Computed values

r²SCAN predicts that YLaAl2O6 (P-3m1) has a volume of the unit cell (10 atoms) of 126.0 Å³.
PBE predicts that K3NaSe2 (P-4m2) has a volume of the conventional unit cell of 213.9 Å³ and a number of atoms in the cell of 6.
TM gives Hf3Rh6Zn2Ga (Immm) a volume of the unit cell of 359.7 Å³, a number of formula units Z of 2 and a volume per atom of 14.99 Å³.
r²SCAN predicts that CuNa₂S₄Sb (I-42m) has a cell volume of 389.2 Å³ and a number of atoms in the cell of 16.
PET-OMat-S (machine-learned potential) predicts that Co₃Pd₂V (C2/m) has a unit-cell volume (Z = 2) of 151.8 Å³.
PBEsol predicts that GeHKO₂ (Cmcm) has a cell volume V of 334.2 Å³ and a number of formula units Z of 4.
EAM (force field) gives MoAu (Pm-3m) a volume of the unit cell of 33.27 Å³ and a number of formula units Z of 1.
PBEsol gives Hf₂S₃ (R-3) a unit cell volume (hexagonal axes) of 587.3 Å³ and a number of formula units Z of 6.
SCAN predicts that AlW (P6₃/mmc) has a unit cell volume (4 atoms) of 60.44 Å³ and a volume per atom of 15.11 Å³.
r²SCAN gives K9Mn2N6 (P-62m) a volume of the conventional unit cell of 443.5 Å³, a number of atoms in the cell of 17 and a volume per atom of 26.09 Å³.
SevenNet-l3i5 (machine-learned potential) gives Nb8V (C2/m) a unit cell volume (Z = 2) of 321.6 Å³.
PBEsol gives Heusler YAu2In (Fm-3m) a unit cell volume (Z = 4) of 325.3 Å³ and a volume per atom of 20.33 Å³.
r²SCAN gives ScW2N5 (P-3) a cell volume V of 723.4 Å³ and a number of atoms in the cell of 48.
MACE-MPA-0 (machine-learned potential) gives Cu₃Nb (Pm-3m) a cell volume of 57.53 Å³ and a number of formula units Z of 1.
r2SCAN+rVV10 predicts that Ba₂Br₆Ca (R-3m) has a unit-cell volume (hexagonal axes) of 1023 Å³ and a number of formula units Z of 3.
MACE-MPA-0 (machine-learned potential) gives CdO₃Pb (R-3) a unit cell volume (hexagonal axes, Z = 6) of 435.9 Å³ and a volume per atom of 14.53 Å³.